Computed values

With r²SCAN+U, we obtain for LiNi2FeO4 [I4/mmm] a mean linear thermal expansion at 300 K in the full quasi-harmonic approximation by r2SCAN+U of 11.7 10⁻⁶/K and a share of the positive part of the expansion at 300 K that modes with a negative Grüneisen parameter cancel, by r2SCAN+U of 0.0 %.